First-principles data

Q: What does r²SCAN give for monoclinic CoIn (space group No. 12)?
A: The average In-site bond length (6 nearest neighbors) is 2.697 Å.